DFT results

| formula | symmetry | case | method | remark | result |
|---|---|---|---|---|---|
| Pm-3m SrTiO3(100) on P4/nmm BiOF(001) | - | - | r²SCAN+rVV10 with HSE06 band edges | - | valence-band offset (SrTiO3 minus BiOF) 0.922 eV |
| CaHfO3 | R-3 | holes | HSE06 with spin–orbit coupling | - | maximum PF/τ at 300 K 26 ×10¹⁰ W/(m K² s); maximum PF/τ at 600 K 27 ×10¹⁰ W/(m K² s); maximum PF/τ at 900 K 25 ×10¹⁰ W/(m K² s) |
| SiSe2 | I-42d | Se on Si's site | DFT-HSE06 | - | (2+/1+) double donor level above the valence band 0.54 eV; (2+/1+) double donor level below the conduction band 2.74 eV; (1+/0) donor level above the valence band 0.67 eV; (1+/0) donor level below the conduction band 2.61 eV; (0/1-) acceptor level above the valence band 1.84 eV; (0/1-) acceptor level below the conduction band 1.44 eV |
| Ti3Mn2Al3 | Immm | - | DFT-r2SCAN | - | total magnetic moment per atom 0.13 μB/atom |
| Fe5Ni7 | C2/m | (312) surface plane | DFT-r2SCAN | - | non-dissociative H2S adsorption energy with the r2SCAN functional -0.63 eV |
| MgCN2 (11-20) deposited on RbSmS2 (11-20), fit 2 | - | - | r²SCAN+rVV10 with HSE06 band edges | 4f levels left out | valence-band offset (MgCN2 minus RbSmS2) -0.404 eV; conduction-band offset (MgCN2 minus RbSmS2) 1.53 eV |
| Ga2VZr6 | P-62m | - | DFT-r2SCAN | - | ε2^inter(0.5 eV) 51; ε2^inter(0.75 eV) 58; ε2^inter(1 eV) 46; ε2^inter(1.25 eV) 37; ε2^inter(1.5 eV) 31; ε2^inter(2 eV) 21 |
| Rb2HoTmSe4 | P2/m | - | r²SCAN+rVV10 | 4f levels left out | computed smallest valence-to-conduction band separation at the same k-point 2.26 eV |
| CrGaRh2 | I4/mmm | - | DFT-r2SCAN | - | average volume per atom 13.6 Å³/atom |
| V2Mo | Fmmm | - | DFT-r2SCAN | - | occupation n_3d per V atom 3.9; centre of gravity of the occupied V 3d states with respect to the Fermi energy -1.38 eV; occupation n_4d per Mo atom 5.3; centre of gravity of the occupied Mo 4d states with respect to the Fermi energy -2.41 eV |
| CaGa2La | P4/mmm | - | DFT-r2SCAN | - | ε2^inter(3 eV) 9.6; ε2^inter(5 eV) 3.4 |
| CaLaCrMoO6 | Pc | - | DFT-r2SCAN | - | compression modulus 186 GPa |
| Al4AsIn3Sb6 | R3m | - | PET-OMAD-S (machine-learned potential) | - | G_VRH 25.29 GPa; aggregate Young's modulus Y (VRH) 64.64 GPa; single-crystal elastic constant C11 87.34 GPa; single-crystal elastic constant C12 31.66 GPa; single-crystal elastic constant C13 26.29 GPa; single-crystal elastic constant C33 93.98 GPa |
| EuF2I2Sr | P4mm | - | r²SCAN+rVV10 | - | average electron effective mass 0.61 m₀ |
| AsCl5Fr2 | I4mm | +0.75% biaxial strain in the (001) plane | DFT-PBEsol | - | lowest optical phonon frequency at Γ (imaginary shown as negative) 28.15 cm⁻¹; ε∞ (isotropic average) 2.982; n∞ (orientational average) 1.727; linear birefringence (e-ray index minus o-ray index) -0.126 |
| B2CoCr2 | Immm | - | DFT-r2SCAN | - | reflectance trough wavelength 420 nm; dip reflectance 51 % |